Pb2ZrTiO6 (I4mm) by PET-MAD-S 1.6 (machine-learned potential) → unit-cell volume 271.3 Å³, number of atoms in the cell 20
Zr3Si6C6N4 (P-3m1) by PBE → unit-cell volume 210.3 Å³, number of atoms in the cell 19, volume per atom 11.07 Å³